Q: What does r2SCAN+rVV10 give for the Ba$_{4}$Sn$_{2}$Bi$_{5}$ (001) surface (space group P2/m)?
A: The work function is 3.58 eV.

Q: What does DFT (r2SCAN) give for the Ti$_{5}$Fe$_{3}$ (110) surface (space group P4/mmm)?
A: The work function is 4.49 eV.

Q: What does hybrid DFT (HSE06) give for the V$_{7}$Ru$_{5}$ (010) surface (space group Cmmm) (12.6 Å film)?
A: The work function is 4.85 eV.

Task: estimate the SG4 result for the AlB$_{3}$As$_{4}$ (11-20) surface (space group R3m) (5.2 Å film).
Answer: work function 5.20 eV

Q: What does DFT (r2SCAN) give for the Y$_{2}$AgAu$_{3}$Al$_{4}$ (001) surface (space group P-4m2) (top layer Al, then AgAu)?
A: The work function is 3.97 eV.

Task: estimate the r2SCAN+rVV10 result for the (10-14) surface of Sc2CS (space group R-3m).
Answer: work function 4.07 eV

Q: What does DFT (r2SCAN) give for the (100) surface of Sc6Rh7Al16 (space group Fm-3m) (ending in 4 Al over Sc)?
A: The work function is 4.19 eV.

Task: estimate the DFT (r2SCAN) result for the (110) surface of Au2RhIn (space group P4/mmm).
Answer: work function 4.85 eV